DFT results

Formula	Space group	System	Functional	Remark	Result
Na2Np2O7	P21/c	-	r2SCAN+U	-	net magnetic moment μ 0.0 Bohr magnetons per atom
CoCu2Al	Pmmm	-	SevenNet-l3i5 (machine-learned potential)	-	min. optical phonon freq. at Γ (imag. as negative) 155.1 cm^-1
La2Ag2O2SeS	P4mm	-	r2SCAN + spin-orbit coupling	-	Seebeck coefficient at zero doping and 900 K with 1/τ(E) ∝ DOS(E) -855 μV K⁻¹
YAsSe4	P-1	-	r2SCAN+rVV10	-	center-to-center distance between adjacent layers in the bulk 7.01 angstrom; minimum interlayer atom–atom distance 3.62 angstrom
Sn5Ge2Si9	P1	neutral Si vacancy (site 6 of 9), 32-atom cell, from the pure elements	DFT (PBEsol)	doubtful	ΔE_f 1.4 eV
y-yttrium disilicate	-	-2% equibiaxial strain in (001)	HSE06 hybrid DFT	-	calculated lowest direct band-gap energy E_dir 7.205 eV
Sr2GaSiP	P21/m	La on Sr's site, site 2e at 0.23 0.25 0.96, in the growth that favours it most	r2SCAN+rVV10 with HSE06 band edges	further charges may be stable	charge-state +1 formation energy (E_F at the VB maximum) 0.28 eV; charge-state 0 formation energy (E_F at the VB maximum) 0.71 eV
Hf2ON2	P1	-	r2SCAN meta-GGA	-	Pugh's ratio B/G 2.08; longitudinal acoustic velocity 5.94 km s⁻¹; v_t 3.21 km s⁻¹; mean sound velocity v_m 3.58 km s⁻¹; Debye temperature 457 K; theoretical minimum κ_L 1.3 W m⁻¹ K⁻¹
SiPoO4	I4_1/amd	-	r2SCAN meta-GGA	-	ΔE_f -2.0 eV atom⁻¹
ZrTi2O	P1	spin polarization neglected	r2SCAN meta-GGA	-	ΔE_f -1.5 eV atom⁻¹
Rb3Ag2PdBr9	P-3m1	-	r2SCAN+rVV10	-	D(E_F) 0.22 per eV per atom
W3Co2Al3	P-62m	-2.4% equibiaxial strain in (11-20)	HISS	-	atomic volume 14 Å3/atom
Na2Mg2NiH6	Pnma	V_Ni center, in equilibrium with the host's decomposition products	r2SCAN with HSE06 band edges	-	defect formation energy with E_F halfway between the VBM and CBM 0.90 eV
Nb3AlB8	P6/mmm	-	r2SCAN meta-GGA	-	interband contribution to ε_2 at 3 eV 14; interband contribution to ε_2 at 5 eV 9.3
La3Zn4Si4	Immm	-	r2SCAN meta-GGA	-	real part of the dielectric function at 633 nm 8.1; dielectric loss factor ε″ at 633 nm wavelength 19
Fe3RhGe4	R3	double counting: fixed, bands: r2scan, kelvin: 600	r2SCAN+DMFT at 600 K with a fixed double counting	-	spectral weight on magnetic ions normalised to the total at the poorer edge of the DMFT energy gap, assigned 0 if there is no gap or a broad band sets it 0.00 %
Ag3NSeO3	R3c	CB electrons	r2SCAN + spin-orbit coupling	The undoped crystal's own electrons and holes change the coefficient by 10 μV/K or more up to 10¹⁸ per cm³ at 900 K, and the second set's often at heavier doping and lower temperature too. Those values hang on the gap, and on giving electrons and holes the same relaxation time. r2SCAN usually makes a gap too narrow. HSE06 gives these bands a gap of 1.84 eV	thermopower at 900 K for a doping level of 1e+18 cm⁻³ -461 μV K⁻¹; thermopower at 900 K for a doping level of 1e+19 cm⁻³ -343 μV K⁻¹; thermopower at 900 K for a doping level of 1e+20 cm⁻³ -162 μV K⁻¹
Ta3Nb2	I4/mmm	-	r2SCAN meta-GGA	-	unscreened Drude ħω_p 8.45 eV; lowest principal unscreened plasma frequency 8.09 eV; lowest-energy plasmon 13.79 eV; negative of the ratio of the real to the imaginary part of the permittivity at 633 nm 0.32; solar absorptance of an opaque sample 32 %; fraction of daylight transmitted by a 10-nm-thick film 36 %
Fd-3m MgAl2O4(111) on R-3m LiCoO2(0001), fit 3	-	-	r2SCAN+rVV10 with HSE06 band edges	-	ΔE_v (MgAl2O4 relative to LiCoO2) -0.0243 eV; ΔE_c (MgAl2O4 relative to LiCoO2) 2.99 eV
α-FeSi2–Si(001) interface, with Ba segregation	-	-	r2SCAN with HSE06 band edges	this method failed its lab check	n-SBH 0.47 eV; p-SBH 0.65 eV
CrWN2	Pmm2	-	r2SCAN meta-GGA	-	density of states within about 0.2 eV of the Fermi energy 0.642 states/eV per atom; avg. Fermi velocity v_F 3.233 10⁵ m/s; Voigt–Reuss–Hill shear modulus 172.2 GPa; E_VRH 448.2 GPa; Poisson's ratio (Voigt–Reuss–Hill average) 0.301; longitudinal sound velocity v_l (polycrystalline) 7.140 km s⁻¹
amorphous Si54La40B6 oxide	-	-	r2SCAN+rVV10	a learned potential made the glass	high-frequency relative permittivity (ε_∞) 3.06; static permittivity ε_s 12.2
Nb3V2N5	Cm	-	AM05	doubtful: it includes the strain energy of another functional's geometry	ΔE_f -1.2 eV atom⁻¹
Ag2CrO2(10-10) surface	P-3m1	top layer AgO, then Cr	r2SCAN meta-GGA	-	surface energy 1.2 J m⁻²
FeZnAl2	P4/mmm	-	r2SCAN meta-GGA	-	CIE 1976 lightness 79; a* 2; b* value -1; C* (CIELAB color) 2
Cs2YNpSe4	P2/m	-	r2SCAN+rVV10	-	electron mass parallel to the b-axis 0.39 m_e; m_e* along a 0.51 m_e; conduction-band effective mass normal to the (001) plane 0.73 m_e
D022 VPd3	I4/mmm	-	r2SCAN meta-GGA	-	unscreened Drude ħω_p 4.31 eV; lowest principal unscreened plasma frequency 3.14 eV; lowest-energy plasmon 9.12 eV; negative of the ratio of the real to the imaginary part of the permittivity at 633 nm 0.19; solar absorptance of an opaque sample 33 %; fraction of daylight transmitted by a 10-nm-thick film 16 %
CaRu2Ge2	I4/mmm	-	r2SCAN meta-GGA	-	compression modulus 113 GPa
Zr2IrGa2	P4/mbm	-	r2SCAN meta-GGA	-	ΔE_f -0.8 eV atom⁻¹
Sr2ThF8	I4/mmm	-	r2SCAN shifted to the HSE06 gap	-	long-wavelength refractive index 1.46; ion-clamped dielectric constant 2.13; real refractive index (589 nm) 1.47; birefringence Δn at long wavelengths 0.007; birefringence at a wavelength of 589 nm 0.007; Abbe number (ν_d) 93
KHf2Zr2N5	R-3m	-	DFT (PBEsol)	-	atomic volume 13 Å3/atom
CrFe3	Immm	-	r2SCAN meta-GGA	-	⟨V_Bader⟩(Cr) 11.1 Å³; ⟨V_Bader⟩(Fe) 12.0 Å³